Calculated properties

Q: What does r2SCAN+rVV10 give for C4H6BF4LiO2 (P212121)?
A: The Vzz at the Li nucleus is -0.113 ×10²¹ V/m², the electric field gradient asymmetry η at the lithium nucleus is 0.37, the abs(CQ) for Li is 0.110 MHz, the highest-frequency Li NQR line is 0.056 MHz, the Vzz at the B nucleus is -0.43 ×10²¹ V/m² and the electric field gradient asymmetry η at the boron nucleus is 0.11.

Q: What does r2SCAN give for Y(TeO3)F (P21/m)?
A: The Vzz at the Y nucleus is 3.05 ×10²¹ V/m², the electric field gradient asymmetry η at the yttrium nucleus is 0.59, the Vzz at the Te nucleus is -44.0 ×10²¹ V/m², the electric field gradient asymmetry η at the tellurium nucleus is 0.27, the Vzz at the F nucleus is 3.28 ×10²¹ V/m² and the electric field gradient asymmetry η at the fluorine nucleus is 0.42.